Simulation summary

| Crystal | Symmetry | Theory | Real part of the dielectric constant at a wavelength of 633 nm | Imaginary permittivity ε″ at 633 nm |
|---|---|---|---|---|
| Mg2FeRh3 | P4/mmm | r²SCAN | -3.5 | 21 |